compound	symmetry	case	functional	result
TaMo2B4	Immm	-	r²SCAN	mean atomic volume 10 Å3/atom
C15 V2Ta	Fd-3m, cubic	-	GGA-PBE	DOS within ~0.2 eV of EF 1.375 states/eV per atom
silver tantalate	R-3c, rhombohedral	-1.5% uniaxial strain along [0001]	GGA-PBEsol	average high-frequency dielectric constant 6.995; n_avg (long-wavelength limit, mean over directions) 2.645
YC2	P6/mmm	on the lattice of YB2	GGA-PBEsol	mean NN distance 2.156 Å; mean bond length between the C site and its 3 nearest neighbours 1.891 Å
A15 Cr3Ge	-	-	GGA-PBEsol	formation energy per atom -0.2 eV per atom
CaLiF3	Pm-3m, cubic	-	PET-MAD-S 1.6 (machine-learned potential)	lowest optical-branch frequency at the BZ center (negative for an imaginary mode) 30.81 cm-1
NbTiTaN3	I4mm, tetragonal	-	MACE-MPA-0 (machine-learned potential)	lowest optical-branch frequency at the BZ center (negative for an imaginary mode) 89.68 cm-1
CsKCl2	R-3m	-	GGA-PBE	calculated electronic band gap 4.9 eV